Computed values

Compound, Symmetry, Functional, Calculated band gap [eV], expt.
wurtzite beryllium telluride, P6_3mc, HSE06@PBE, 2.89, "BeTe (zinc blende, F-43m): band gap = 2.8 eV (300 K, indirect, optical reflection)"